First-principles data

Q: What does PBEsol + SOC give for As1 Mg1 Pt5 (P4/mmm, #123)?
A: The resistivity at room temperature with current parallel to a is 21 uOhm cm and the c-axis resistivity at room temperature is 23 uOhm cm.

Task: estimate the PBEsol + SOC result for Ba5 Ga5 Sn1 (P-6m2, #187).
Answer: resistivity at room temperature with current parallel to a 81 uOhm cm and c-axis resistivity at room temperature 140 uOhm cm

Q: What does r²SCAN give for V2CAs MAX phase?
A: The resistivity at room temperature with current parallel to a is 35 uOhm cm and the c-axis resistivity at room temperature is 22 uOhm cm.
In experiments on V2CAs (P63/mmc), the resistivity is 130 μΩ cm (300 K) and the resistivity is 64 μΩ cm (211 MAX phase, 300 K).

Task: estimate the PBEsol + SOC result for Pt1 Te1 (R-3m, #166).
Answer: resistivity at room temperature with current parallel to a 12 uOhm cm and c-axis resistivity at room temperature 25 uOhm cm